At the GFN1-xTB (tight binding) level, indium gallium arsenide (InGa5As6) (Pmm2, #25) shows a volume of the conventional unit cell (12 atoms) of 290.3 Å³.